r²SCAN gives magnesium zirconium trioxide (P4mm, no. 99) a cell volume of 70.67 Å³ and a number of formula units Z of 1.